Simulation summary

formula, symmetry, theory, total spin moment [μB/formula unit]
BaZr2TeSe3, I4/mmm, r2SCAN+rVV10, 0.00
CaCu5-type LaCu5, P6/mmm, r²SCAN, 0.00